Calculated properties

Calculations on the VN(100)/ML GeS contact with r2SCAN+rVV10 with HSE06 band edges (remark: this method failed a lab check: a barrier's change between two contacts, against spectra) yield an n-type barrier height of 0.412 eV and a p-type barrier height of 1.987 eV.
Calculations on ZnNiSb2O5 (space group P21/c) with r2SCAN+U+rVV10 yield a formation energy per atom of -1.37 eV/atom.